| Crystal | Symmetry | Case | Functional | Remark | top zone-centre optical mode [cm⁻¹] |
|---|---|---|---|---|---|
| MgLaAg2 | R-3m, no. 166 | - | r2SCAN | without LO-TO splitting | 227 |
| BeMgSnSiP4 | I-4, no. 82 | - | PBEsol | without LO-TO splitting | 515 |
| HgZnSSe | R3m, no. 160 | - | PET-OMAD-S (machine-learned potential) | without LO-TO splitting | 310 |
| CsNa2Bi | Pmmn, no. 59 | - | HSE06 | without LO-TO splitting | 181 |
| KMgAsO4 | I-4, no. 82 | - | SevenNet-0 (machine-learned potential) | without LO-TO splitting | 832 |
| Sn2ZnO3 | Pmmn, no. 59 | - | MACE-MPA-0+D3(BJ) (machine-learned potential) | without LO-TO splitting | 519 |
| BiSbAlS4Cl | Cm, no. 8 | on the lattice of BiSbAlS4Br | SevenNet-l3i5+D3(BJ) (machine-learned potential) | without LO-TO splitting | 336 |
| Ga3AlSb4 | Amm2 | +1.2% uniaxial strain along [001] | PBEsol | without LO-TO splitting | 319 |
| TaFePtPd | I-4m2 | +2% biaxial strain in the (001) plane, other dimensions held | EAM (force field) | doubtful: it relaxed to a cell whose proportions differ from the given one's by over 8%; without LO-TO splitting | 202 |
| Cu2GeSeS2 | Imm2, no. 44 | - | r2SCAN | without LO-TO splitting | 386 |
| RuCu2Al | F-43m, no. 216 | - | PET-OMat-S (machine-learned potential) | without LO-TO splitting | 301 |
| Fe3PtPd2 | Cmmm | - | PBEsol | without LO-TO splitting | 248 |
| Ba3O | Cmme, no. 67 | - | MACE-MPA-0 (machine-learned potential) | without LO-TO splitting | 393 |
| K11LiMn4O16 | I-42m, no. 121 | - | r²SCAN+U | has imaginary modes; without LO-TO splitting | 864 |
| AgMg2GaS4 | I-42m, no. 121 | - | r2SCAN | without LO-TO splitting | 356 |
| Rh2AgGa3 | P4/mmm, no. 123 | - | PBEsol | without LO-TO splitting | 219 |